Formula & Space group & Method & Result \\
\hline
intermetallic Li$_{5}$Hg$_{3}$ & No. 65 & r2SCAN meta-GGA & density of states at the Fermi level with spin-orbit coupling 0.34 per eV per atom \\
Hf$_{6}$Ni$_{2}$S (hafnium nickel sulfide) & No. 12 & r2SCAN meta-GGA & density of states at the Fermi level with spin-orbit coupling 0.75 per eV per atom; binding energy per atom relative to free atoms (SOC included) 5.92 eV atom⁻¹ \\
CuAu$_{2}$AlTe$_{4}$ (copper gold aluminum telluride) & No. 121 & r2SCAN+rVV10 & density of states at the Fermi level with spin-orbit coupling 0.51 per eV per atom \\
intermetallic Ba$_{2}$Zn$_{2}$Bi$_{3}$ & No. 63 & r2SCAN+rVV10 & density of states at the Fermi level with spin-orbit coupling 0.27 per eV per atom \\
intermetallic MnFePt$_{2}$ & No. 65 & r2SCAN meta-GGA & density of states at the Fermi level with spin-orbit coupling 0.51 per eV per atom; binding energy per atom relative to free atoms (SOC included) 5.03 eV atom⁻¹ \\
V6WAl2 & P-31m & r2SCAN meta-GGA & density of states at the Fermi level with spin-orbit coupling 1.08 per eV per atom; binding energy per atom relative to free atoms (SOC included) 4.86 eV atom⁻¹ \\
intermetallic BaIn$_{7}$Sn$_{5}$ & No. 44 & r2SCAN meta-GGA & density of states at the Fermi level with spin-orbit coupling 0.44 per eV per atom \\
intermetallic La$_{4}$RhPt & No. 11 & r2SCAN meta-GGA & density of states at the Fermi level with spin-orbit coupling 0.98 per eV per atom; binding energy per atom relative to free atoms (SOC included) 5.02 eV atom⁻¹ \\
La$_{8}$IrPt$_{2}$C (lanthanum iridium platinum carbide) & No. 10 & r2SCAN meta-GGA & density of states at the Fermi level with spin-orbit coupling 0.96 per eV per atom; binding energy per atom relative to free atoms (SOC included) 5.19 eV atom⁻¹ \\
intermetallic NiPt$_{2}$In$_{4}$ & No. 166 & r2SCAN meta-GGA & density of states at the Fermi level with spin-orbit coupling 0.53 per eV per atom \\
CaY$_{4}$Te$_{5}$ (calcium yttrium telluride) & No. 87 & r2SCAN+rVV10 & density of states at the Fermi level with spin-orbit coupling 0.51 per eV per atom \\
intermetallic CoRhIr$_{4}$ & No. 59 & r2SCAN meta-GGA & density of states at the Fermi level with spin-orbit coupling 0.87 per eV per atom; binding energy per atom relative to free atoms (SOC included) 5.91 eV atom⁻¹ \\
ThGeSe & I4/mmm & r2SCAN meta-GGA & density of states at the Fermi level with spin-orbit coupling 0.16 per eV per atom \\
Sr$_{2}$Rh$_{4}$Sn$_{3}$Sb (strontium rhodium tin antimonide) & No. 115 & r2SCAN meta-GGA & density of states at the Fermi level with spin-orbit coupling 0.50 per eV per atom \\
Rh3Te4 & Fd-3m & r2SCAN meta-GGA & density of states at the Fermi level with spin-orbit coupling 0.65 per eV per atom \\
intermetallic Fe$_{6}$Ni$_{5}$Pt & No. 65 & r2SCAN meta-GGA & density of states at the Fermi level with spin-orbit coupling 0.63 per eV per atom; binding energy per atom relative to free atoms (SOC included) 4.78 eV atom⁻¹ \\